r²SCAN+rVV10 predicts that hexagonal NbN(10-10)/orthorhombic Ca₂SnO₄(111) (remark: this method failed a lab check: work of separation) has a work of separation W_sep of 1.29 J/m^2.
r²SCAN+rVV10 predicts that W(111) [Pm-3n]/orthorhombic Y₄C₅(100) has a work of separation W_sep of 2.97 J/m^2, a closest atomic contact across the interface of 2.02 angstrom and a work function of W minus that of Y₄C₅ of 0.908 eV.
r²SCAN+rVV10 gives cubic YZn(110)/rhombohedral PdCoO₂(01-12) a work of separation W_sep of 3.16 J/m^2, a closest atomic contact across the interface of 2.12 angstrom and a work function of YZn minus that of PdCoO₂ of -1.37 eV.
r²SCAN+rVV10 predicts that cubic TaN(100)/tetragonal ZrO₂(001) (remark: this method failed a lab check: work of separation) has a work of separation W_sep of 2.38 J/m^2.
r²SCAN+rVV10 gives orthorhombic V₃B₄(001)/hexagonal NbN(10-10) a work of separation W_sep of 5.21 J/m^2, a closest atomic contact across the interface of 2.15 angstrom and a work function of V₃B₄ minus that of NbN of -1.39 eV.
r²SCAN+rVV10 predicts that P21/c HfO2(11-1) on P21/c La2SiO5(010) has a work of separation W_sep of 1.11 J/m^2, a closest atomic contact across the interface of 2.09 angstrom and an interface dipole (ID) of 1.42 eV.
r²SCAN+rVV10 predicts that orthorhombic Y₃Ge₄(001)/cubic TiN(100) has a work of separation W_sep of 1.12 J/m^2, a closest atomic contact across the interface of 2.44 angstrom and a work function of Y₃Ge₄ minus that of TiN of 0.295 eV.
r²SCAN+rVV10 gives Fd-3m Ge(100) on I4/mmm Ba2ZnN2(001) a work of separation W_sep of 2.14 J/m^2, a closest atomic contact across the interface of 1.94 angstrom and an interface dipole (ID) of 3.77 eV.
r²SCAN+rVV10 gives cubic Ir₂P(111)/rhombohedral YOF(0001) (remark: this method failed a lab check: work of separation) a work of separation W_sep of 0.54 J/m^2.
r²SCAN+rVV10 predicts that Pd(001) on ScPO4(100) (zircon structure) (remark: this method failed a lab check: a work of adhesion's change between two substrates) has a work of separation W_sep of 0.83 J/m^2, an adhesion energy Wad (capped at twice the metal's surface energy) of 0.83 J/m^2 and a contact angle (CA) of 127 degrees.
r²SCAN+rVV10 predicts that the interface between TiAl(101) and NiSi₂(111) (remark: this method failed its lab check) has a work of separation W_sep of 2.82 J/m^2, an adhesion energy Wad (capped at twice the metal's surface energy) of 2.82 J/m^2 and a contact angle (CA) of 68 degrees.
r²SCAN+rVV10 predicts that orthorhombic Cs₂S(101)/rhombohedral Sb₂TeSe₂(0001) has a work of separation W_sep of 0.210 J/m^2 and a closest atomic contact across the interface of 3.61 angstrom.
r²SCAN+rVV10 gives Fm-3m ThO2(110) on F-43m ZnS(110) a work of separation W_sep of 1.30 J/m^2, a closest atomic contact across the interface of 1.99 angstrom and an interface dipole (ID) of -3.08 eV.
r²SCAN+rVV10 gives Pca21 HfO2(110) on F-43m CdS(110) a work of separation W_sep of 0.95 J/m^2, a closest atomic contact across the interface of 2.17 angstrom and an interface dipole (ID) of -0.93 eV.
r²SCAN+rVV10 gives cubic FeRh(110)/hexagonal Si₃N₄(11-20) (remark: this method failed a lab check: work of separation) a work of separation W_sep of 3.17 J/m^2.
r²SCAN+rVV10 predicts that tetragonal ZnP₂(001)/tetragonal AlInP₂(001) [zincblende (100)] has a work of separation W_sep of 0.57 J/m^2, a closest atomic contact across the interface of 2.46 angstrom and an interface dipole (ID) of 0.03 eV.